Simulation summary

We ran r²SCAN on Ni3Zn2Ge (space group P-3m1) and found that its energy above hull is 15 meV/atom, its cohesive energy is 3.71 eV/atom, its states at Fermi level is 0.49 per eV per atom, its unenhanced Sommerfeld coefficient is 6.90 mJ/(mol K²) and its density is 8.95 g/cm³. We ran r²SCAN on ZrMn4P2 (space group P4_2/mnm) and found that its energy above hull is 39 meV/atom, its cohesive energy is 4.31 eV/atom, its states at Fermi level is 0.67 per eV per atom, its unenhanced Sommerfeld coefficient is 10.99 mJ/(mol K²) and its density is 6.71 g/cm³. Measurements on Pd (Fm-3m) find a standard entropy of 8.9 cal/(mol K) (298 K). When hcp palladium (Pd) (space group P6_3/mmc) is calculated with LDA, the entropy at 298.15 K is 36.63 J/(mol K). When PdTeI(001) (space group P4_2/mmc) (8.4 Å thick film) is calculated with PBEsol+DMFT, the electronic heat capacity coefficient γ is 5.802 mJ/(mol K²). We ran r²SCAN on Ti4Ni2As3 (space group Amm2) and found that its energy above hull is 23 meV/atom, its cohesive energy is 4.93 eV/atom, its states at Fermi level is 0.57 per eV per atom, its unenhanced Sommerfeld coefficient is 12.15 mJ/(mol K²) and its density is 6.85 g/cm³. When 1T-TiTe2 (space group P-3m1) (-3% biaxial strain in the (11-20) plane) is calculated with PBEsol+DMFT, the electronic heat capacity coefficient γ is 3.726 mJ/(mol K²). We ran r²SCAN on Pb2(BO3)Br (space group P321) and found that its isochoric heat capacity (50 K) is 60.9 J/(mol K), its isochoric heat capacity (100 K) is 90.3 J/(mol K), its isochoric heat capacity (200 K) is 117.6 J/(mol K), its isochoric heat capacity (298 K) is 133.7 J/(mol K), its isochoric heat capacity (600 K) is 157.5 J/(mol K) and its isochoric heat capacity (1000 K) is 167.3 J/(mol K). When Hf2TiC3 (space group Pnma) is calculated with r²SCAN, the energy above hull is 51 meV/atom, the cohesive energy is 7.71 eV/atom, the states at Fermi level is 0.12 per eV per atom, the unenhanced Sommerfeld coefficient is 1.68 mJ/(mol K²), the density is 10.36 g/cm³ and the formation energy with spin-orbit coupling is -1.001 eV/atom. We ran PBEsol+DMFT on SrRh2Zn2(100) (space group I4/mmm) (6.4 Å thick film) and found that its electronic heat capacity coefficient γ is 8.900 mJ/(mol K²). When Ni3InSnS2 (space group R-3m) (+1.5% (0001) biaxial strain, out-of-plane dimension fixed) is calculated with PBEsol+DMFT, the electronic heat capacity coefficient γ is 7.938 mJ/(mol K²). When RhAl (rhodium aluminide) (space group R-3m) is calculated with PBEsol+DMFT, the electronic heat capacity coefficient γ is 1.180 mJ/(mol K²). When VWAsP (space group Pmn21) is calculated with r²SCAN, the energy above hull is 61 meV/atom, the cohesive energy is 5.21 eV/atom, the states at Fermi level is 0.43 per eV per atom, the unenhanced Sommerfeld coefficient is 4.08 mJ/(mol K²), the density is 9.43 g/cm³ and the formation energy with spin-orbit coupling is -0.469 eV/atom. We ran PET-MAD, harmonic, on a structure that the potential relaxed and DFT didn't on Ca3TiO5 (space group Pnma) and found that its ratio of the lowest phonon gap's upper edge to its lower (1 if there is no gap) by a learned potential is 1.19, its zero-point energy by a learned potential is 61.4 meV per atom and its vibrational entropy at 298 K by a learned potential is 183.6 J/(mol K). We ran PBEsol+DMFT on Ti6C5O(010) (space group C2/m) (4.5 Å thick film) and found that its electronic heat capacity coefficient γ is 19.34 mJ/(mol K²). We ran PBEsol+DMFT on Ti3MnFe2 (space group P4/mmm) (at 4 GPa) and found that its electronic heat capacity coefficient γ is 20.676 mJ/(mol K²). When ZrPdGe2 (space group P4/nmm) is calculated with PBEsol+DMFT, the electronic heat capacity coefficient γ is 5.848 mJ/(mol K²). We ran r²SCAN on Ca2YIrO6 (space group P21/c) and found that its energy above hull is 43 meV/atom, its cohesive energy is 5.84 eV/atom, its states at Fermi level is 0.28 per eV per atom, its unenhanced Sommerfeld coefficient is 6.7 mJ/(mol K²), its density is 5.94 g/cm³ and its formation energy with spin-orbit coupling is -2.614 eV/atom. When AgNiNpO6 (space group P-31c) is calculated with r2SCAN+U, the energy above hull is 136 meV/atom, the states at Fermi level is 0.30 per eV per atom, the unenhanced Sommerfeld coefficient is 6.30 mJ/(mol K²), the density is 7.56 g/cm³ and the formation energy with spin-orbit coupling is -1.628 eV/atom. We ran r²SCAN on CuSiSbS (space group R3m) and found that its entropy at 298.15 K is 124.80 J/(mol K). We ran PBEsol+DMFT on VPt4 (space group C2/m) and found that its electronic heat capacity coefficient γ is 17.495 mJ/(mol K²). We ran r²SCAN on Pd2AgTl (space group P4/mmm) and found that its energy above hull is 0.0 meV/atom, its cohesive energy is 3.49 eV/atom, its states at Fermi level is 0.15 per eV per atom, its unenhanced Sommerfeld coefficient is 1.44 mJ/(mol K²), its density is 12.65 g/cm³ and its formation energy with spin-orbit coupling is -0.208 eV/atom. When IrRuO4 (space group P2_1/c) (1/1 SL) is calculated with PBEsol+DMFT, the electronic heat capacity coefficient γ is 13.902 mJ/(mol K²). We ran r²SCAN on La5Mg4In4 (space group I4/m) and found that its energy above hull is 61 meV/atom, its cohesive energy is 3.22 eV/atom, its states at Fermi level is 0.62 per eV per atom, its unenhanced Sommerfeld coefficient is 19.1 mJ/(mol K²) and its density is 5.35 g/cm³. We ran r²SCAN on BaIrSi3 (space group I4mm) and found that its energy above hull is 66 meV/atom, its cohesive energy is 5.19 eV/atom, its states at Fermi level is 0.34 per eV per atom, its unenhanced Sommerfeld coefficient is 4.00 mJ/(mol K²), its density is 7.09 g/cm³ and its formation energy with spin-orbit coupling is -0.553 eV/atom. We ran PBEsol+DMFT on Ti3Co3RuAl (space group C222_1) (shear strain of +6.75% between the [100] and [010] directions) and found that its electronic heat capacity coefficient γ is 26.792 mJ/(mol K²). We ran PBEsol+DMFT on a two-dimensional (2D) nanosheet of MnV2S6 (space group C2/m) (2L) and found that its electronic heat capacity coefficient γ is 29.358 mJ/(mol K²). We ran r²SCAN on YAu3Zn9 (space group C2/m) and found that its energy above hull is 61 meV/atom, its cohesive energy is 2.39 eV/atom, its states at Fermi level is 0.35 per eV per atom, its unenhanced Sommerfeld coefficient is 10.9 mJ/(mol K²), its density is 9.92 g/cm³ and its formation energy with spin-orbit coupling is -0.274 eV/atom. We ran r2SCAN+rVV10 on RbInTe2 (space group I4/mcm) and found that its vibrational entropy (50 K) is 41.6 J/(mol K), its vibrational entropy (100 K) is 92.0 J/(mol K), its vibrational entropy (200 K) is 155.2 J/(mol K), its vibrational entropy (298 K) is 193.6 J/(mol K), its vibrational entropy (600 K) is 262.8 J/(mol K) and its vibrational entropy (1000 K) is 313.6 J/(mol K). When Ba2CaF6 (space group Immm) is calculated with r²SCAN, the vibrational entropy (50 K) is 22.5 J/(mol K), the vibrational entropy (100 K) is 80.1 J/(mol K), the vibrational entropy (200 K) is 188.1 J/(mol K), the vibrational entropy (298 K) is 267.3 J/(mol K), the vibrational entropy (600 K) is 416.7 J/(mol K) and the vibrational entropy (1000 K) is 530.1 J/(mol K). When Ir2Ga (space group P2/m) is calculated with r²SCAN, the energy above hull is 32 meV/atom, the cohesive energy is 5.96 eV/atom, the states at Fermi level is 0.44 per eV per atom, the unenhanced Sommerfeld coefficient is 3.12 mJ/(mol K²), the density is 17.89 g/cm³ and the formation energy with spin-orbit coupling is -0.245 eV/atom. Measurements on Pt0.5Ni0.5 (alloy, disordered fcc, Fm-3m) find a band gap of 0 eV (a metal, no gap) and a Sommerfeld coefficient of 12.81 mJ/(mol K²) (polycrystal, disordered, low-temperature specific heat). We ran r2SCAN+DMFT at 600 K with a fixed double counting, paramagnetic on NiPt (space group I41/amd) (double counting: fixed, bands: r2scan, kelvin: 600) and found that its paramagnet's gap by DMFT is 0.0 eV, its mass enhancement by DMFT is 1.50, its electronic heat capacity coefficient γ by DMFT, per formula unit is 13.8 mJ/(mol K²), its paramagnet's largest lasting local moment along one axis by DMFT is 0.28 μB and its largest instantaneous local moment along one axis by DMFT is 1.04 μB. We ran r2SCAN+rVV10 on a-Si31.3Ca10.4O28.5N29.7 (remark: a learned potential made the glass) and found that its vibrational entropy at 300 K is 1.65 k_B per atom and its zero-point energy is 98.4 meV/atom.